Simulation summary

Calculations on triclinic Na3LiH4S4 (space group #1) with LDA (remark: doubtful) yield a direction-averaged hole mass m_h (harmonic mean) of 1.594 m₀.
Calculations on triclinic Pr2RhNpO8 (space group #2) with r²SCAN yield an effective mass of electrons at an angle of 4° to the crystallographic c axis of 2.5 m₀, a conduction-band effective mass at 5° from [1−10] of 4.3 m₀ and a conduction-band effective mass at 23° from [11−1] of 41 m₀.